Simulation summary

hexagonal Ba3 O9 Te2 in P6<sub>3</sub>/mmc, hexagonal, point defect H<sub>i</sub>, at the chemical potential limit most favorable to the defect / r2SCAN with HSE06 band edges / defect formation energy at the valence band maximum (q = +1): -1.93 eV / defect formation energy at the valence band maximum (q = 0): 1.59 eV / defect formation energy at the valence band maximum (q = -1): 4.57 eV
rhombohedral Al1 Sb1 Te1 Zn1 in R3m, rhombohedral, point defect F<sub>Te</sub>, at the chemical potential limit most favorable to the defect / r2SCAN+rVV10 with HSE06 band edges / defect formation energy at the valence band maximum (q = +1): 1.53 eV / defect formation energy at the valence band maximum (q = 0): 3.14 eV / defect formation energy at the valence band maximum (q = -1): 3.62 eV / defect formation energy at the valence band maximum (q = -2): 5.57 eV / defect formation energy at the valence band maximum (q = -3): 7.30 eV
tetragonal ordered PbZr<sub>0.5</sub>Ti<sub>0.5</sub>O<sub>3</sub> in P4mm, tetragonal, point defect N<sub>O</sub>, Wyckoff 4d, x = 0.26, y = 0.26, z = 0.35, most favourable chemical potentials for this defect / r2SCAN with HSE06 band edges / defect formation energy at the valence band maximum (q = +2): 1.59 eV / defect formation energy at the valence band maximum (q = 0): 3.63 eV / defect formation energy at the valence band maximum (q = -1): 4.44 eV
Te2Se in P63mc, As on Se's site, in the growth that favours it most / r2SCAN+rVV10 with HSE06 band edges / defect formation energy at the valence band maximum (q = +1): 1.09 eV / defect formation energy at the valence band maximum (q = 0): 1.36 eV / defect formation energy at the valence band maximum (q = -1): 1.37 eV
orthorhombic SrSnO<sub>3</sub> in Pnma, orthorhombic, point defect Sb<sub>Sn</sub>, at the chemical potential limit most favorable to the defect / r2SCAN with HSE06 band edges (remark: further charges may be stable) / defect formation energy at the valence band maximum (q = +1): -3.00 eV
cubic Ba2 O6 Sn1 Ti1 in Fm-3m, cubic, point defect Sb<sub>Sn</sub>, at the chemical potential limit most favorable to the defect / r2SCAN with HSE06 band edges / defect formation energy at the valence band maximum (q = +1): -3.11 eV
monoclinic Hf1 I4 in C2/c, monoclinic, point defect H<sub>i</sub>, at the chemical potential limit most favorable to the defect / r2SCAN+rVV10 with HSE06 band edges / defect formation energy at the valence band maximum (q = +1): 0.37 eV / defect formation energy at the valence band maximum (q = -1): 3.22 eV
aragonite CaCO<sub>3</sub> in Pnma, orthorhombic, point defect N<sub>O</sub>, defect on 8d at 0.09, 0.03, 0.82, under the growth conditions where it forms most easily / r2SCAN with HSE06 band edges (remark: further charges may be stable) / defect formation energy at the valence band maximum (q = 0): 2.70 eV / defect formation energy at the valence band maximum (q = -1): 5.46 eV
wurtzite BeO in P6<sub>3</sub>mc, hexagonal, point defect Cu<sub>i</sub>, at the chemical potential limit most favorable to the defect / r2SCAN with HSE06 band edges (remark: further charges may be stable) / defect formation energy at the valence band maximum (q = +2): 1.27 eV / defect formation energy at the valence band maximum (q = 0): 11.27 eV / defect formation energy at the valence band maximum (q = -1): 18.61 eV
Sr3Mg2Cu2As4 in P-3m1, La on Sr's site, site 1a at 0 0 0, in the growth that favours it most / r2SCAN with HSE06 band edges (remark: further charges may be stable) / defect formation energy at the valence band maximum (q = +1): 0.28 eV
rhombohedral Cs1 S2 Tm1 in R-3m, rhombohedral, point defect F<sub>S</sub>, at the chemical potential limit most favorable to the defect / r2SCAN+rVV10 with HSE06 band edges / defect formation energy at the valence band maximum (q = +1): -1.91 eV / defect formation energy at the valence band maximum (q = 0): 1.05 eV
triclinic Au3 O6 Sc1 in P-1, triclinic, point defect Sc<sub>i</sub>, assuming phase equilibrium with the bulk decomposition products / r2SCAN with HSE06 band edges (remark: further charges may be stable) / defect formation energy at the valence band maximum (q = +1): 3.10 eV
rhombohedral ordered In<sub>1.5</sub>Al<sub>0.5</sub>O<sub>3</sub> in R-3, rhombohedral, point defect Al<sub>i</sub>, at the chemical potential limit most favorable to the defect / r2SCAN with HSE06 band edges (remark: further charges may be stable) / defect formation energy at the valence band maximum (q = +3): -4.92 eV
cubic Ca1 F6 Sn1 in Fm-3m, cubic, point defect Sb<sub>Sn</sub>, at the chemical potential limit most favorable to the defect / r2SCAN with HSE06 band edges / defect formation energy at the valence band maximum (q = +1): -4.52 eV / defect formation energy at the valence band maximum (q = -1): 7.26 eV
cubic ordered Mg<sub>0.75</sub>Hg<sub>0.25</sub>S in P-43m, cubic, point defect F<sub>S</sub>, at the chemical potential limit most favorable to the defect / r2SCAN with HSE06 band edges / defect formation energy at the valence band maximum (q = +1): -0.25 eV / defect formation energy at the valence band maximum (q = 0): 2.30 eV / defect formation energy at the valence band maximum (q = -1): 4.25 eV
monoclinic C3 N6 Y2 in C2/m, monoclinic, point defect Mg<sub>Y</sub>, assuming phase equilibrium with the bulk decomposition products / r2SCAN with HSE06 band edges (remark: further charges may be stable) / defect formation energy at the valence band maximum (q = 0): 2.79 eV / defect formation energy at the valence band maximum (q = -1): 3.83 eV
Ruddlesden-Popper SrLa<sub>2</sub>Al<sub>2</sub>O<sub>7</sub>, point defect N<sub>O</sub>, Wyckoff 4e, fractional coordinates (0, 0, 0.3), defect formation energy minimized over allowed chemical potentials / r2SCAN with HSE06 band edges (remark: further charges may be stable) / defect formation energy at the valence band maximum (q = +3): -1.26 eV / defect formation energy at the valence band maximum (q = 0): 1.81 eV / defect formation energy at the valence band maximum (q = -1): 3.70 eV
rhombohedral In6 Mo1 O12 in R-3, rhombohedral, point defect O<sub>i</sub>, at the chemical potential limit most favorable to the defect / r2SCAN with HSE06 band edges / defect formation energy at the valence band maximum (q = -2): 7.07 eV
orthorhombic Ge2 N2 O1 in Cmc2<sub>1</sub>, orthorhombic, point defect S<sub>N</sub>, assuming phase equilibrium with the bulk decomposition products / r2SCAN with HSE06 band edges / defect formation energy at the valence band maximum (q = +1): -0.83 eV / defect formation energy at the valence band maximum (q = -1): 6.42 eV
cubic C3 Sc4 in I-43d, cubic, point defect Sc<sub>i</sub>, at the chemical potential limit most favorable to the defect / r2SCAN with HSE06 band edges (remark: further charges may be stable) / defect formation energy at the valence band maximum (q = +3): 5.31 eV / defect formation energy at the valence band maximum (q = +2): 5.50 eV / defect formation energy at the valence band maximum (q = +1): 5.91 eV / defect formation energy at the valence band maximum (q = 0): 6.81 eV
orthorhombic Er2 Hf1 S5 in Pnma, orthorhombic, point defect N<sub>S</sub>, defect on 8d at 0.1, 0.04, 0.66, under the growth conditions where it forms most easily / r2SCAN with HSE06 band edges / defect formation energy at the valence band maximum (q = +1): 1.69 eV / defect formation energy at the valence band maximum (q = 0): 2.09 eV / defect formation energy at the valence band maximum (q = -1): 2.77 eV
orthorhombic B4 W1 Y1 in Pbam, orthorhombic, point defect Va<sub>Y</sub>, at the chemical potential limit most favorable to the defect / r2SCAN with HSE06 band edges (remark: further charges may be stable) / defect formation energy at the valence band maximum (q = -2): 4.52 eV / defect formation energy at the valence band maximum (q = -3): 5.01 eV
monoclinic In1 Si1 Te3 in C2/m, monoclinic, point defect I<sub>Te</sub>, 4i site at (0.25, 0, 0.26), under the growth conditions most favorable for the defect / r2SCAN+rVV10 with HSE06 band edges (remark: further charges may be stable) / defect formation energy at the valence band maximum (q = +1): 0.12 eV / defect formation energy at the valence band maximum (q = 0): 1.18 eV
tetragonal LaOF in P4/nmm, S on F's site, in the growth that favours it most / r2SCAN with HSE06 band edges / defect formation energy at the valence band maximum (q = 0): 2.65 eV / defect formation energy at the valence band maximum (q = -1): 4.32 eV